Q: What does r2SCAN+rVV10 and r2SCAN give for Pb(AsF6)F [P-1]?
A: The electron Fröhlich parameter αe is 7.72, the valence-band Fröhlich constant is 14.8 and the mean LO phonon frequency ωLO is 30 meV.

Task: estimate the r2SCAN+U+rVV10 result for C12H24Cl2N4NiO18Sr2 [No. 2].
Answer: mean net atomic charge of Cl from Bader analysis -0.76 e

Task: estimate the r2SCAN+U result for MnVAsO6 [No. 163].
Answer: electron effective mass in the ab plane 0.78 mₑ and electron m* (∥ c) 6.8 mₑ

Q: What does hybrid DFT (HSE06) give for RbGeVI6 [No. 149]?
A: The calculated smallest direct gap is 1.37 eV and the calculated energy gap including spin-orbit interaction is 1.23 eV.

Task: estimate the DFT (r2SCAN) result for a (0001) slab of NiAs-type titanium arsenide [No. 194] (terminated by half a layer of As over Ti).
Answer: electron work function 4.86 eV

Task: estimate the DFT-PBEsol result for CaSi2 [P4332].
Answer: lowest zone-centre optic mode frequency (negative when imaginary) 60.80 1/cm

Task: estimate the r2SCAN+rVV10 result for Sr4HgI8 [No. 8].
Answer: formation enthalpy -1.73 eV/atom

Task: estimate the r2SCAN+SOC result for valence-band holes in tungsten difluoride dioxide [No. 26].
Answer: maximum PF/τ at 300 K 9.7 ×10¹⁰ W/(m K² s), maximum PF/τ at 600 K 19 ×10¹⁰ W/(m K² s) and maximum PF/τ at 900 K 27 ×10¹⁰ W/(m K² s)

Task: estimate the SCAN result for Hf2PtPd [No. 65] (using the Ti2PtPd cell parameters).
Answer: density of states within about 0.2 eV of the Fermi energy 0.659 states/eV per atom and mean carrier speed at the Fermi energy 6.185 10⁵ m/s

Task: estimate the DFT (r2SCAN) result for Ta5W [No. 65].
Answer: real part of the dielectric function at 633 nm -1.2 and ε″(633 nm) 11

Task: estimate the hybrid DFT (HSE06) result for Tm on Cu's site in Cu2ZnSiS4 [Pmn21] (remark: 4f levels left out).
Answer: transition level ε(0/2+) measured from the VBM 1.54 eV, transition level ε(0/2+) measured down from the CBM 1.13 eV, transition level ε(2−/0) measured from the VBM 2.53 eV and transition level ε(2−/0) measured down from the CBM 0.13 eV

Task: estimate the DFT (r2SCAN) result for SrCaSn [Pnma].
Answer: gravimetric heat capacity (T = 300 K) 0.301 kJ/(kg K)